DFT results

cubic La6C2SnSb (Fm-3m)
functional: WC
Poisson's ratio from the Hill-averaged bulk and shear moduli: 0.242
longitudinal acoustic velocity (polycrystalline average): 4.369 km s⁻¹
transverse elastic wave velocity in the polycrystal: 2.550 km s⁻¹
elastic Debye temperature θ_D: 279.0 K

cubic NbCo4Ga (F-43m)
functional: HSE06
Poisson's ratio from the Hill-averaged bulk and shear moduli: 0.336
longitudinal acoustic velocity (polycrystalline average): 6.216 km s⁻¹
transverse elastic wave velocity in the polycrystal: 3.088 km s⁻¹
elastic Debye temperature θ_D: 454.2 K